Calculated properties

At the r2SCAN with HSE06 band edges level, the point defect V_N in monoclinic Tb3ONSe2 (space group C2/m, monoclinic) (remark: further charges may be stable) shows a FWHM at 300 K of the luminescence from hole capture by a centre of charge +1 of 0.35 eV.
At the r2SCAN level, tetragonal LaW2Ge2C (space group P4/mmm, tetragonal) shows a reflectance at a wavelength of 450 nm of 41 %, a reflectance at a wavelength of 550 nm of 53 %, a reflectance at a wavelength of 633 nm of 51 % and a reflectance at a wavelength of 650 nm of 51 %.
At the r2SCAN+rVV10 level, orthorhombic LiInSiS4 (space group Imma, orthorhombic) shows a bulk elastic modulus of 74 GPa.
According to HSE06, Na3ScAl2Se6 (space group C2/m) has a computed Eg^dir of 2.74 eV, a computed band gap including spin-orbit coupling of 2.33 eV and a computed direct band gap with SOC of 2.59 eV.
According to HSE06, the point defect V_In in monoclinic ordered In0.25Al0.75N (space group Cm, monoclinic) has a (−2/−3) level relative to the valence band maximum of 2.80 eV and a (−2/−3) level's depth below the conduction band minimum of 0.71 eV.
At the r2SCAN+rVV10 level, monoclinic ZrCl4 (space group P21/c, monoclinic) shows a G of 12 GPa and a Young modulus of 28 GPa.
According to r2SCAN, orthorhombic SbO(AsO4) (space group P212121, orthorhombic) has a formation enthalpy of -1.39 eV per atom.
At the r2SCAN with HSE06 band edges level, the point defect La_Ba in orthorhombic Ba2Ge (space group Pnma, orthorhombic) (4c site (0.15, 0.25, 0.58), most favorable growth conditions for this defect) (remark: further charges may be stable) shows a formation energy in the +1 charge state with the Fermi level at the valence band maximum of -0.35 eV and a formation energy in the 0 charge state with the Fermi level at the valence band maximum of -0.05 eV.